Simulation summary

At the r2SCAN level, LuCuSn in P6₃mc shows an elastic constant (C11) of 175 GPa, an elastic constant (C12) of 67.4 GPa, an elastic constant (C13) of 44.8 GPa, an elastic constant (C33) of 143 GPa and an elastic constant (C44) of 71.8 GPa.
At the r2SCAN level, Ca₄PdAg₃ in P4/mmm shows an elastic constant (C11) of 69.2 GPa, an elastic constant (C12) of 30.8 GPa, an elastic constant (C13) of 34.4 GPa, an elastic constant (C33) of 60.8 GPa, an elastic constant (C44) of 21.8 GPa and an elastic constant (C66) of 20.8 GPa.
According to r2SCAN+rVV10 and r2SCAN, MgAl₂Te₄ in I4̄2m has an elastic constant (C11) of 52.2 GPa, an elastic constant (C12) of 37.6 GPa, an elastic constant (C13) of 22.2 GPa, an elastic constant (C33) of 43.0 GPa, an elastic constant (C44) of 19.5 GPa and an elastic constant (C66) of 33.7 GPa.
According to r2SCAN, WPd₂Ag in P4/mmm has an elastic constant (C11) of 344 GPa, an elastic constant (C12) of 82.3 GPa, an elastic constant (C13) of 143 GPa, an elastic constant (C33) of 230 GPa, an elastic constant (C44) of 83.2 GPa and an elastic constant (C66) of 40.1 GPa.
At the r2SCAN level, Sc₉Mg₃O₂ in P3̄m1 shows an elastic constant (C11) of 151 GPa, an elastic constant (C12) of 39.1 GPa, an elastic constant (C13) of 27.8 GPa, an elastic constant (C33) of 162 GPa, an elastic constant (C44) of 42.4 GPa and an elastic constant (C14) of -15.0 GPa.
According to r2SCAN, Y₂MoCoSi₂C in Cm has an elastic constant (C44) of 100 GPa, an elastic constant (C55) of 67.1 GPa, an elastic constant (C66) of 68.9 GPa, an elastic constant (C15) of 14.6 GPa, an elastic constant (C25) of 1.5 GPa and an elastic constant (C35) of -18.1 GPa.
According to r2SCAN, Sr₂Ru₃O₈ in C2/m has an elastic constant (C11) of 161 GPa, an elastic constant (C12) of 75.5 GPa, an elastic constant (C13) of 91.4 GPa, an elastic constant (C22) of 227 GPa, an elastic constant (C23) of 127 GPa and an elastic constant (C33) of 200 GPa.
According to r2SCAN, Y₂Mg₃Ru₂ in C2/m has an elastic constant (C46) of -6.5 GPa.
At the r2SCAN level, Mg₂As₂O₇·2H₂O in P2₁/c shows an elastic constant (C44) of 39.7 GPa, an elastic constant (C55) of 31.7 GPa, an elastic constant (C66) of 33.4 GPa, an elastic constant (C15) of -5.9 GPa, an elastic constant (C25) of -4.3 GPa and an elastic constant (C35) of -1.4 GPa.
At the r2SCAN+rVV10 level, C₁₂H₆N₄O₂Zn in Pc shows an elastic constant (C11) of 29.6 GPa, an elastic constant (C12) of 24.3 GPa, an elastic constant (C13) of 17.3 GPa, an elastic constant (C22) of 69.6 GPa, an elastic constant (C23) of 26.8 GPa and an elastic constant (C33) of 32.7 GPa.
According to r2SCAN+rVV10, C16H12Cl2HgN4O2 in P-1 has an elastic constant (C11) of 18.1 GPa, an elastic constant (C12) of 11.4 GPa, an elastic constant (C13) of 8.4 GPa, an elastic constant (C22) of 15.2 GPa, an elastic constant (C23) of 13.7 GPa and an elastic constant (C33) of 39.0 GPa.
According to r2SCAN, Hf3VRu4 in P4/mmm has an elastic constant (C11) of 394 GPa, an elastic constant (C12) of 120 GPa, an elastic constant (C13) of 127 GPa, an elastic constant (C33) of 400 GPa, an elastic constant (C44) of 87.5 GPa and an elastic constant (C66) of 83.5 GPa.
According to r2SCAN, Ag2SO3 in P21/c has an elastic constant (C46) of 1.1 GPa.
At the r2SCAN+rVV10 level, Nb₂PtSe₆ in C2/m shows an elastic constant (C11) of 43.5 GPa, an elastic constant (C12) of 12.9 GPa, an elastic constant (C13) of 19.5 GPa, an elastic constant (C22) of 138 GPa, an elastic constant (C23) of 28.1 GPa and an elastic constant (C33) of 147 GPa.
At the r2SCAN+U level, NiGa2MoO6 in C2/c shows an elastic constant (C44) of 78.5 GPa, an elastic constant (C55) of 62.8 GPa, an elastic constant (C66) of 54.3 GPa, an elastic constant (C15) of -1.3 GPa, an elastic constant (C25) of 13.7 GPa and an elastic constant (C35) of -12.0 GPa.
According to r2SCAN+rVV10, Ba₃BiAs₄ in Immm has an elastic constant (C11) of 59.3 GPa, an elastic constant (C12) of 27.3 GPa, an elastic constant (C13) of 22.7 GPa, an elastic constant (C22) of 83.7 GPa, an elastic constant (C23) of 41.1 GPa and an elastic constant (C33) of 69.6 GPa.